Computed values

[LDA] Bi3Se4 (R-3m): density of states within about 0.2 eV of the Fermi energy = 0.411 states/eV per atom
[r2SCAN] YAlCO (P63mc): in-plane electron effective mass m*_ab = 0.38 m₀, electron m* (∥ c) = 1.6 m₀